{"formula": "TiVSe4", "sg": "P2/m", "xc": "r2SCAN+rVV10", "shear modulus G [GPa]": 23.7, "Young's modulus (Y) [GPa]": 58.8, "ν": 0.24, "D_calc [g/cm3]": 5.42, "bulk modulus of elasticity [GPa]": 31.3, "universal anisotropy index A^U": 2.2}
{"formula": "AlCa6In3", "sg": "P21/m, No. 11", "xc": "r2SCAN", "ħω_p [eV]": 1.31, "Fermi velocity vF (rms) [×10⁵ m/s]": 2.39, "λ × ρ0 [×10⁻¹⁶ Ω m²]": 75.2, "min. plasma freq. [eV]": 1.19, "ωp,max [eV]": 1.38, "ρ × λ (best axis) [×10⁻¹⁶ Ω m²]": 65.9}
{"formula": "copper hydrogen phosphate", "sg": "R-3, No. 148", "xc": "r2SCAN+U", "depth of the other spin channel's band edge below the valence band maximum [eV]": 0.03, "opposite-spin conduction band edge above the CBM [eV]": 0.12}
{"formula": "Pr7Pt3", "sg": "P63mc, No. 186", "xc": "r2SCAN", "EPC constant λ": 0.64, "Σλ_ν/λ for the three lowest phonon branches (ν = 1–3) [%]": 10, "superconducting Tc without 4f moments [K]": 1.6, "SC transition temperature including gap anisotropy in the absence of 4f moments [K]": 1.5, "Tc (McMillan, no 4f moments) [K]": 1.8, "Tc (Allen-Dynes, no 4f moments) [K]": 1.8}
{"formula": "TiMo3CN3", "sg": "P3m1", "xc": "RPA@r2SCAN", "E_form [eV atom⁻¹]": -0.63}
{"formula": "wurtz-stannite CdLi2S4Si", "case": "In at the Cd position (In_Cd)", "xc": "r2SCAN with HSE06 band edges", "trap level Et − Ev (1+/0) [eV]": 2.83, "trap depth Ec − Et (1+/0) [eV]": 1.03, "trap level Et − Ev (0/1-) [eV]": 2.93, "trap depth Ec − Et (0/1-) [eV]": 0.93}
{"formula": "N2SSc3", "sg": "P63/mmc, No. 194", "xc": "HSE06", "theoretical bandgap [eV]": 0.00}
{"formula": "B6CoZr2", "sg": "Pbam, No. 55", "xc": "r2SCAN", "magnetic moment per atom [μ_B/atom]": 0.00}
{"formula": "C2ScTa", "sg": "R-3m, No. 166", "xc": "r2SCAN", "shear modulus G [GPa]": 189, "Young's modulus (Y) [GPa]": 450}
{"formula": "Sn0.73Ga0.21Zr0.06O1.895 glass", "xc": "r2SCAN+rVV10", "remark": "a learned potential made the glass", "vibrational specific heat (harmonic, T = 500 K) [J/g·K]": 0.468, "vibrational specific heat (harmonic, T = 600 K) [J/g·K]": 0.484}
{"formula": "BiO2SbSe", "sg": "Cmmm, No. 65", "case": "(001) biaxial strain, ε = -1.5%", "xc": "r2SCAN", "strain energy Es [meV per atom]": 5.144, "half-trace of the in-plane stress tensor (compression negative) [GPa]": -2.977}
{"formula": "W4Mo5", "sg": "I4/mmm", "case": "(110) surface", "xc": "the study of adsorption in HSE06 (starting from r2SCAN's structures)", "HSE06-calculated oxygen adsorption energy ΔE_O [eV]": -1.76, "HSE06-calculated nitrogen adsorption energy ΔE_N [eV]": -2.12, "ΔΔE_ads(N − O) from HSE06 hybrid DFT [eV]": -0.364}
{"formula": "In0.9Sn0.05W0.05O1.6 glass", "xc": "r2SCAN", "remark": "a learned potential made the glass", "static dielectric constant": 17.128}
{"formula": "CrSiF6·4H2O", "sg": "P21/c, No. 14", "xc": "r2SCAN+U+rVV10", "heat capacity per unit mass at constant volume and 298 K [J/g·K]": 1.08}
{"formula": "niobium ditelluride", "sg": "P63/mmc, No. 194", "xc": "r2SCAN+rVV10", "remark": "metallic, and in good metals electrons carry most of the heat", "ratio of bulk modulus to shear modulus": 1.33, "longitudinal wave speed cL [km s⁻¹]": 2.93, "speed of sound (transverse waves) [km s⁻¹]": 1.79, "mean sound velocity vm [km s⁻¹]": 1.98, "characteristic Debye temperature Θ [K]": 196, "minimum lattice thermal conductivity [W/(m·K)]": 0.40}
{"formula": "Sc2Cu2In", "sg": "P4/mbm", "case": "(100) surface, 14.3 Å film", "xc": "PBEsol", "electronic density of states near the Fermi level (within about 0.2 eV) [states/eV per atom]": 0.878}